Computed values

DFT-PBEsol gives LaCu3Si (P4mm) a unit cell volume of 83.61 Å³, a number of formula units Z of 1 and a volume per atom of 16.72 Å³.

r2SCAN+SOC predicts that Ir1 P1 Sb1 (P21/c, No. 14) has a volume of the conventional unit cell of 223.9 Å³, a number of formula units Z of 4 and a volume per atom of 18.66 Å³.

DFT-r2SCAN gives Ag2 B1 Ga1 S4 (I-4, No. 82) a cell volume V (Z = 2) of 300.5 Å³.

r2SCAN+rVV10 predicts that I2 Nb1 Se1 Te1 (C2/m, No. 12) has a cell volume of 634.2 Å³ and a number of formula units Z of 4.

DFT-r2SCAN predicts that Ge1 Nb1 O4 (I41/amd, No. 141) has a unit cell volume of 275.8 Å³ and a number of atoms in the cell of 24.

SCAN predicts that L12 Ni3Ge has a volume of the conventional unit cell of 43.46 Å³ and a number of formula units Z of 1.

DFT-r2SCAN gives Mg2SeS (P4/mmm) a volume of the unit cell of 75.87 Å³, a number of formula units Z of 1 and a volume per atom of 18.97 Å³.

DFT-PBE gives Mo1 Nb1 S3 (P21/m, No. 11) a unit-cell volume of 173.4 Å³ and a number of atoms in the cell of 10.